First-principles data

KLa2NbO6 in C2/m, ε_biax = -2% in the (001) plane by hybrid DFT (HSE06) → longest K–X distance (X = first-shell neighbor) 2.972 angstrom, strain along the (001) plane normal 1.791 %
CsK2TlCl4 in P2/m, ε_biax = +1% in the (010) plane by DFT (r2SCAN) → longest K–X distance (X = first-shell neighbor) 3.258 angstrom, strain along the (010) plane normal -0.906 %